tetragonal AcGaGe(101) surface (space group I4_1md)
functional: r2SCAN meta-GGA
surface formation energy: 0.98 J/m^2

cubic Mo2Y(111) surface (space group Fd-3m), another cut
functional: DFT (PBE)
surface formation energy: 1.90 J/m^2

Be3Cu (space group C2/m), (001) surface, 12.8 Å film
functional: PET-OMAD-S (machine-learned potential)
surface formation energy: 2.17 J/m^2

RaCuN (space group P4/mmm), (001) surface
functional: r2SCAN+rVV10
remark: perhaps lowered by a distortion
surface formation energy: 0.64 J/m^2

tetragonal H5TlZr3(001) surface (space group P4/nmm)
functional: r2SCAN+rVV10
surface formation energy: 0.57 J/m^2

orthorhombic PdPtSi2(010) surface (space group Pmc2_1), 12.0 Å film
functional: DFT (PBEsol)
surface formation energy: 2.24 J/m^2

tetragonal AlGa2Zr(001) surface (space group I-4m2)
functional: r2SCAN meta-GGA
surface formation energy: 1.68 J/m^2

cubic Cu(110) surface (space group Fm-3m), 7.6 Å film
functional: DFT (PBE)
remark: doubtful: it includes the strain energy of another functional's geometry
surface formation energy: 1.54 J/m^2
expt.: Cu (Fm-3m): mean surface energy = 1.67 J/m² (near melting point)

Zr2ReOs (space group Fm-3m), (110) surface
functional: r2SCAN meta-GGA
surface formation energy: 2.63 J/m^2

monoclinic C6MoSi2Ti3(100) surface (space group C2), 9.7 Å film
functional: r2SCAN+D3(BJ)-ATM
surface formation energy: 1.73 J/m^2

rhombohedral ordered CdS0.5Se0.5(11-20) surface (space group R-3m), 6.0 Å film
functional: PW91
surface formation energy: 0.72 J/m^2

tetragonal AgHPd(101) surface (space group P4/mmm), another cut
functional: r2SCAN meta-GGA
surface formation energy: 0.94 J/m^2

orthorhombic GaPt2Sb(100) surface (space group Pmn2_1), 7.6 Å film
functional: DFT (PBEsol)
surface formation energy: 1.18 J/m^2

orthorhombic N2TaV(100) surface (space group Imm2), 4.3 Å film
functional: DFT (PBE)
surface formation energy: 3.08 J/m^2

RaCuP (space group P63/mmc), (10-11) surface
functional: r2SCAN+rVV10
surface formation energy: 0.89 J/m^2

cubic Sc(331) surface (space group Fm-3m)
functional: DFT (PBE)
surface formation energy: 1.24 J/m^2

β-GaSe(0001) surface
functional: r2SCAN+rVV10
surface formation energy: 0.12 J/m^2

rhombohedral AsF6Li(11-26) surface (space group R-3)
functional: r2SCAN+rVV10
surface formation energy: 0.33 J/m^2

monoclinic AlInO3(100) surface (space group C2/m), 12.8 Å film
functional: SevenNet-l3i5 (machine-learned potential)
surface formation energy: 0.38 J/m^2

orthorhombic GaSnZr(100) surface (space group Cmmm)
functional: r2SCAN meta-GGA
surface formation energy: 0.74 J/m^2

trigonal AsB4N2P(11-20) surface (space group P3m1), 4.4 Å film
functional: DFT-LDA
remark: doubtful: it includes the strain energy of another functional's geometry
surface formation energy: 0.49 J/m^2

cubic Ca3Ge4Ir4(111) surface (space group I-43m)
functional: r2SCAN+rVV10
surface formation energy: 1.61 J/m^2

SrPd3 (space group Pm-3m), (110) surface
functional: r2SCAN meta-GGA
surface formation energy: 0.85 J/m^2

rock-salt AsSn(001) surface, 11.4 Å film
functional: DFT (PBEsol)
surface formation energy: 0.43 J/m^2